PET-OMAD-S (machine-learned potential) run on CsCl-type cesium bromide finished: conventional cell volume (2 atoms) = 76.12 Å³
DFT-r2SCAN run on tetragonal CuAu2PSe4 (space group I-4) finished: volume of the conventional unit cell (Z = 2) = 367.7 Å³, volume per atom = 22.98 Å³
r2SCAN+D3(BJ) run on orthorhombic AuC2N3 (space group Cmcm) finished: unit cell volume (Z = 4) = 329.2 Å³, volume per atom = 13.72 Å³
DFT-PBE run on tetragonal MnK4AsCl3 (space group P4/nmm) finished: volume of the conventional unit cell (18 atoms) = 541.3 Å³
DFT-PBE run on Li3SrScTe4 (space group P-43m) finished: volume of the unit cell = 310.4 Å³, number of formula units Z = 1
PET-MAD-S 1.6+D3(BJ) (machine-learned potential) run on CaMgF4 (space group Cmcm) finished: volume of the unit cell (24 atoms) = 305.3 Å³
PBEsol+D3(BJ) run on alpha-cristobalite silica (space group P4_12_12) finished: volume of the unit cell (Z = 4) = 162.1 Å³
r2SCANh run on monoclinic Zn7Hg8YO16 (space group C2/m) finished: cell volume (Z = 2) = 885.1 Å³, volume per atom = 13.83 Å³
DFT-PBEsol run on tetragonal NiFe3Mn4 (space group I4/mmm) finished: volume of the conventional unit cell (Z = 2) = 174.7 Å³
SevenNet-l3i5 (machine-learned potential) run on CdTl4Sb4Se (space group R3m) finished: conventional cell volume (hexagonal axes, Z = 3) = 1120 Å³
PET-OMat-S (machine-learned potential) run on orthorhombic GeSi9 (space group Imm2) finished: cell volume = 413.9 Å³, number of formula units Z = 2
DFT-HSE06 run on monoclinic MoAg2I4O14 (space group C2/c) finished: cell volume (Z = 4) = 1289 Å³
r2SCAN+rVV10 run on AlSbO3S (space group R-3) finished: unit cell volume (hexagonal axes) = 646.9 Å³, number of atoms in the cell = 36
DFT-r2SCAN run on orthorhombic ThCe2O6 (space group Immm) finished: cell volume V = 248.9 Å³, number of formula units Z = 2
DFT-PBEsol run on orthorhombic Au4Ba5 (space group Cmce) finished: cell volume V = 1221 Å³, number of atoms in the cell = 36
DFT-r2SCAN run on rhombohedral GeB31CN31 (space group R3m) finished: unit cell volume (hexagonal axes, 192 atoms) = 1164 Å³